Computed values

KCdCl3 (Pnma) by HSE06 with spin-orbit coupling => CBM spin splitting (HSE06) 0.000 meV, Eg (HSE06+SOC) 4.02 eV, HSE06 spin splitting at the valence band maximum 0.000 meV, HSE06 k-linear spin-splitting coefficient at the VBM 0.00 eV Å, HSE06 linear spin-splitting constant α_CBM 0.00 eV Å, HSE06+SOC band gap indirectness (E_dir − Eg) 0.00 eV